Within r2SCAN meta-GGA, Fe₁₀CoZn in P4/mmm, tetragonal is found to have an enthalpy of formation of -0.03 eV atom⁻¹. A Ba vacancy (V_Ba) in BaAl₂O(BO₃)₂ in R32, rhombohedral was studied in DD-RSH-CAM (remark: further charges may be stable), where its (−/2−) thermodynamic transition level above the valence band edge equals 3.48 eV and its (−/2−) thermodynamic transition level below the conduction band edge equals 5.77 eV. Within r2SCAN meta-GGA, ScTaGe in P4/nmm, tetragonal is found to have a small-sphere absorption in water over the 400–700 nm range of 13 μm²/μm³ and a small-sphere absorption in water over the 700–1350 nm range of 4.9 μm²/μm³. La4GeS3 in R-3m was studied in r2SCAN+rVV10, where its L* value equals 59, its a* (CIELAB colour) equals -5, its b* equals 0.00 and its CIE 1976 a,b chroma equals 5. Within DFT (PBEsol), Ca₄ZnCdAs₄ in Cm, monoclinic (remark: doubtful) is found to have a ⟨ε∞⟩ of 11.03 and a long-wavelength index of refraction (isotropic average) of 3.321. Within HSE06 hybrid DFT, Mg2LaCuP3 in P63/mmc is found to have a cell volume per atom of 22.2 Å3/atom. Within BLYP, CsRbF4 in Cmmm is found to have an average DOS within approximately ±0.4 eV of the Fermi level of 0.713 states/eV per atom. CaPr₂Sc₂O₇ in I4/mmm, tetragonal was studied in MACE-MPA-0 (machine-learned potential), where its lowest zone-center optical phonon frequency (negative if imaginary) equals -152.6 cm-1. Sr₅BiS₂F₉ in P4mm, tetragonal was studied in HSE06 hybrid DFT, where its calculated minimum direct energy gap equals 1.25 eV. Sr5Pu3O12 in P-62m was studied in r2SCAN meta-GGA, where its enthalpy of formation equals -3.23 eV atom⁻¹. Within r2SCAN meta-GGA, Mg₆Pt₅Zn in P2/m, monoclinic is found to have an unscreened Drude plasma energy of 5.80 eV, a smallest principal Drude plasma energy ħω_p of 4.32 eV, a lowest-energy plasmon of 15.26 eV, a localised surface plasmon Q factor (−ε1/ε2) for 633 nm light of 0.65, an opaque-surface solar absorptance α_sol of 28 % and a visible light transmission (VLT) through a 10 nm film of 26 %. Y₂ZnIn₃ in Cm, monoclinic was studied in AM05, where its average DOS within approximately ±0.2 eV of the Fermi level equals 0.535 states/eV per atom. Within r2SCAN+rVV10 with HSE06 band edges, Fm-3m CaSe(100) on Fm-3m PbSe(100) is found to have a valence band offset Ev(CaSe) − Ev(PbSe) of -1.11 eV. Mn₄Co₄BiSb₃ in P4̄3m, cubic was studied in AM05 (remark: doubtful: it includes the strain energy of another functional's geometry), where its enthalpy of formation equals 0.00 eV atom⁻¹. amorphous Al74Lu26 oxide was studied in r2SCAN+rVV10 (remark: a learned potential made the glass), where its gravimetric density equals 5.068 g/cm³, its tensile modulus equals 140.138 GPa, its mean cation coordination number equals 5.025, its average bond distance equals 1.952 angstrom and its ΔEf equals -3.365 eV atom⁻¹. Ga5P3Se3 in Pmm2 was studied in r2SCAN meta-GGA (remark: signs depend on the cell's orientation), where its d31 coefficient for second-harmonic generation equals -43.9 pm/V, its d32 coefficient for second-harmonic generation equals 43.3 pm/V and its d33 coefficient for second-harmonic generation equals -9.95 pm/V.